1. Y8IrIn2 in C2/m: r²SCAN density of electronic states at εF 0.75 per eV per atom
2. Zr4AgAu3 in P4mm: r²SCAN shortest Zr–Au bond length 2.87 Å, shortest Zr–Ag bond length 2.92 Å
3. trigonal zinc monosulfide (ZnS) in P3m1, missing Zn atom, Wyckoff 1b, x = 1/3, y = 2/3, z = 0.13, at the chemical potential limit most favourable to the defect: r2SCAN with HSE06 band edges E_form at the VBM (q = +2) 1.88 eV, E_form at the VBM (q = +1) 2.98 eV, E_form at the VBM (q = -1) 3.16 eV, E_form at the VBM (q = -2) 4.48 eV
4. tetragonal NpSbS in P4/nmm: r²SCAN volume per atom 24.8 Å³/atom